{"compound": "FeGe₃ (iron germanide)", "space_group": "P1̄", "method": "r²SCAN", "average Bader volume per Fe atom [Å3]": 11.7, "average Bader volume per Ge atom [Å3]": 17.2}
{"compound": "Sc-Hf-Ru compound Sc₂HfRu₃", "space_group": "P3̄m1", "method": "r²SCAN", "average Bader volume per Sc atom [Å3]": 9.9, "average Bader volume per Hf atom [Å3]": 13.2, "average Bader volume per Ru atom [Å3]": 21.8}
{"compound": "Y-Pt-Ag-In compound Y₃PtAg₂In₃", "space_group": "P6̄2m", "method": "r²SCAN", "average Bader volume per Y atom [Å3]": 16.6, "average Bader volume per Pt atom [Å3]": 26.0, "average Bader volume per Ag atom [Å3]": 28.0, "average Bader volume per In atom [Å3]": 24.2}
{"compound": "Cs₃LaSb₂Te₆", "space_group": "C2/m", "method": "r2SCAN+rVV10", "average Bader volume per Cs atom [Å3]": 40.8, "average Bader volume per La atom [Å3]": 24.2, "average Bader volume per Sb atom [Å3]": 25.8, "average Bader volume per Te atom [Å3]": 47.6}
{"compound": "BaGa2Si2", "space_group": "Pnma", "method": "r²SCAN", "average Bader volume per Ba atom [Å3]": 26.4, "average Bader volume per Ga atom [Å3]": 19.4, "average Bader volume per Si atom [Å3]": 24.5}
{"compound": "Hf-Fe-Rh compound Hf₄FeRh₃", "space_group": "P4/mmm", "method": "r²SCAN", "average Bader volume per Hf atom [Å3]": 13.6, "average Bader volume per Fe atom [Å3]": 17.5, "average Bader volume per Rh atom [Å3]": 21.1}
{"compound": "Fe7Al3H2", "space_group": "Cmmm", "method": "r²SCAN", "average Bader volume per Fe atom [Å3]": 13.5, "average Bader volume per Al atom [Å3]": 8.8, "average Bader volume per H atom [Å3]": 3.3}
{"compound": "BiSn₄Te₂Se", "space_group": "P2/m", "method": "r2SCAN+rVV10", "average Bader volume per Bi atom [Å3]": 34.1, "average Bader volume per Sn atom [Å3]": 25.6, "average Bader volume per Te atom [Å3]": 36.4, "average Bader volume per Se atom [Å3]": 30.8}